According to DFT-PBE, anatase HfO2 in I4_1/amd has a volume of the conventional unit cell (Z = 4) of 167.7 Å³. At the hybrid DFT (HSE06) level, Nb3Co2Ga3 in P-62m shows a conventional cell volume of 121.3 Å³ and a number of atoms in the cell of 8. At the DFT (LDA) level, Fe3Si in Pm-3m shows a volume of the unit cell (4 atoms) of 41.53 Å³ and a volume per atom of 10.38 Å³. At the PET-OMat-S (machine-learned potential) level, AlNbC2 in P3m1 (remark: doubtful) shows a unit cell volume (4 atoms) of 50.02 Å³. According to PW91, LaRu2Ge2 in I4/mmm has a conventional cell volume (Z = 2) of 191.2 Å³. According to r²SCAN+rVV10, SrLaY2NiBi3S in R3m has a unit cell volume (hexagonal axes) of 770.9 Å³ and a number of atoms in the cell of 27. At the r²SCAN+rVV10 level, KMgZnCl5 in C2/c shows a unit cell volume of 796.8 Å³ and a number of atoms in the cell of 32. At the PET-OMat-S+D3(BJ) (machine-learned potential) level, HfTiS4 in P3m1 shows a cell volume of 121.4 Å³, a number of formula units Z of 1 and a volume per atom of 20.23 Å³. At the DFT-PBEsol level, Cs2WBr6 in Fm-3m shows a unit cell volume (36 atoms) of 1175 Å³ and a volume per atom of 32.63 Å³. At the optB86b-vdW level, LaSb2Te5 in P4/nmm shows a unit cell volume of 500.6 Å³ and a number of formula units Z of 2. At the HISS level, Ba3La6Co2Cu in P-31m shows a volume of the unit cell (Z = 1) of 475.6 Å³. At the DFT (r2SCAN) level, EuFeOsP2 in I-4m2 shows a cell volume V of 172.4 Å³ and a number of formula units Z of 2. At the hybrid DFT (HSE06) level, CuMnTeI in I212121 shows a unit cell volume of 492.8 Å³ and a number of atoms in the cell of 16. According to SevenNet-0 (machine-learned potential), Sr2HfZrO6 in Pmm2 has a cell volume (10 atoms) of 145.6 Å³. According to DFT (r2SCAN), Ti2GaSi in P63/mmc has a unit cell volume of 137.2 Å³, a number of formula units Z of 2 and a volume per atom of 17.15 Å³. According to rVV10, HfWSeTe3 in Pm has a cell volume V of 163.4 Å³, a number of atoms in the cell of 6 and a volume per atom of 27.24 Å³. At the hybrid DFT (HSE06) level, BeSnPBi in Cc shows a unit-cell volume of 391.1 Å³ and a number of atoms in the cell of 16. At the MACE-MPA-0 (machine-learned potential) level, Cu3Ge in I4/mmm shows a conventional cell volume (Z = 2) of 102.8 Å³ and a volume per atom of 12.85 Å³. At the DFT (r2SCAN) level, Pd2AgGa in P4/mmm shows a volume of the unit cell (Z = 1) of 60.80 Å³. According to DFT (r2SCAN), In5P2As3 in Imm2 has a cell volume of 547.2 Å³ and a number of atoms in the cell of 20. According to rVV10, Heusler Co2FeGa has a conventional cell volume (16 atoms) of 189.8 Å³. According to RPBE, MnTe in Fm-3m (remark: not the ground state) has a cell volume (Z = 4) of 203.4 Å³. At the optPBE-vdW level, YFe2C2 in I4/mmm shows a unit-cell volume (10 atoms) of 114.4 Å³. At the DFT (r2SCAN) level, Y6AsPSb4 in Cmmm shows a cell volume V of 669.2 Å³ and a number of atoms in the cell of 24.